crystal, space group, theory, remark, result
Ir6UGe6, "P6/mmm, No. 191", rVV10, not the ground state, cell volume 220.5 Å³; number of atoms in the cell 13
PtPd2Ni, "P4/mmm, No. 123", r2SCAN, -, cell volume (Z = 1) 56.08 Å³
AuCuGeSe3, "P2_1/c, No. 14", r2SCAN+rVV10, -, cell volume (Z = 4) 554.6 Å³; volume per atom 23.11 Å³
AuPd2Sb, "Fm-3m, No. 225", r2SCAN, -, cell volume (16 atoms) 276.6 Å³; volume per atom 17.29 Å³
Ti2MnCo, P4/mmm, SevenNet-l3i5 (machine-learned potential), -, cell volume 52.68 Å³; number of atoms in the cell 4
Pt6GaGe, I-42m, vdW-DF3-opt2, -, cell volume 242.8 Å³; number of formula units Z 2
Sr3Cu2Zn4, P-6m2, r2SCAN, -, cell volume (Z = 2) 436.0 Å³; volume per atom 24.22 Å³
Sc8Si2N2Se3S, C2/m, BEEF-vdW, -, cell volume 577.6 Å³; number of formula units Z 2
double perovskite BYNO, -, PET-OMat-S (machine-learned potential), -, cell volume (Z = 4) 624.4 Å³
Si8SbAs, "R3m, No. 160", r2SCAN+rVV10, -, cell volume (hexagonal axes) 666.3 Å³; number of formula units Z 3
W6TaHf2, "C2/m, No. 12", PET-OMat-S (machine-learned potential), -, cell volume 311.4 Å³; number of formula units Z 2
TiMoCSi, "R3m, No. 160", PET-OMat-S (machine-learned potential), -, "cell volume (hexagonal axes, Z = 3) 156.5 Å³; volume per atom 13.05 Å³"
Hg3ZnCd6Se2Te8, "C2, No. 5", PBEsol, -, cell volume 1278 Å³; number of formula units Z 2
LiCuVO4, Imma, r2SCAN+U, -, cell volume (28 atoms) 284.2 Å³
GeBi2Te4, R-3m, GFN1-xTB (tight binding), -, cell volume (hexagonal axes) 590.7 Å³; number of formula units Z 3
H4Si5C2O8, "I-4, No. 82", r2SCAN+rVV10, -, cell volume 600.8 Å³; number of formula units Z 2
Mo3V, "Fm-3m, No. 225", SevenNet-0 (machine-learned potential), -, cell volume 244.0 Å³; number of atoms in the cell 16
Sc4N2Te3, "Pnma, No. 62", r2SCAN, -, cell volume (36 atoms) 816.2 Å³
PtWZr6, "I4/mmm, No. 139", HSE06, -, cell volume 330.4 Å³; number of formula units Z 2
ReBa2F8, "C2/m, No. 12", r2SCAN, -, cell volume 401.3 Å³; number of formula units Z 2; volume per atom 18.24 Å³
BiRh2Pu2, "P4/mbm, No. 127", r2SCAN+rVV10, -, cell volume (10 atoms) 214.5 Å³
ReHfSi2, "Pbam, No. 55", r2SCAN, -, cell volume 738.7 Å³; number of formula units Z 12
NaCl-type cesium chloride, -, PBE, -, cell volume (Z = 4) 353.2 Å³
Ni3CoSiGe, "P3m1, No. 156", PBEsol, -, cell volume (6 atoms) 65.55 Å³; volume per atom 10.92 Å³